DFT results

lutetium iron germanide (LuFeGe2) in Cmcm by DFT-r2SCAN -> maximum first-shell bond length around lutetium 3.523 angstrom